## Ag2 Ba3 Pt2 Zn4 [P3̄m1]
r2SCAN results
volume of the conventional unit cell: 287.3 Å³
number of formula units Z: 1
volume per atom: 26.12 Å³

## Ce2 Pd3 Si3 [Pmmn]
r2SCAN results
volume of the conventional unit cell (16 atoms): 306.7 Å³
volume per atom: 19.17 Å³

## Sb1 Sn1 Ti2 Zr2 [I4mm]
PET-OMAD-S (machine-learned potential) results
volume of the conventional unit cell (12 atoms): 241.6 Å³
volume per atom: 20.13 Å³

## BiSi2O4 [R-3m]
r2SCAN+rVV10 results
volume of the conventional unit cell (hexagonal axes, 42 atoms): 871.5 Å³
volume per atom: 20.75 Å³

## B1 F5 Ni1 [I4̄]
r2SCAN+U+rVV10 results
volume of the conventional unit cell (56 atoms): 603.7 Å³
volume per atom: 10.78 Å³

## Ni5 Pd12 Zn1 [Cmmm]
r2SCAN results
volume of the conventional unit cell (Z = 2): 496.1 Å³
volume per atom: 13.78 Å³

## As3 P1 Se2 Te2 Zr4 [P1]
HSE06 results
volume of the conventional unit cell (Z = 1): 253.2 Å³
volume per atom: 21.10 Å³

## Zr2NbMoS8 [Imm2]
r2SCAN+D3(BJ)-ATM results
volume of the conventional unit cell: 499.1 Å³
number of formula units Z: 2

## As4 Si1 Sn1 Zn2 [I4̄]
HSE06 results
volume of the conventional unit cell: 376.5 Å³
number of atoms in the cell: 16
volume per atom: 23.53 Å³

## Al4 Co1 Pt1 Ru2 [P4mm]
r2SCAN results
volume of the conventional unit cell (8 atoms): 104.4 Å³

## otavite (CdCO₃) [R3̄c]
r2SCAN+D3 results
volume of the conventional unit cell (hexagonal axes, 30 atoms): 342.0 Å³

## Sn [Ia-3]
LDA results
volume of the conventional unit cell (16 atoms): 483.5 Å³